DFT results

compound, space group, theory, volume of the unit cell [Å³], number of atoms in the cell, volume per atom [Å³]
BaNiO3, Pm-3m, PBEsol, 58.36, 5, 11.67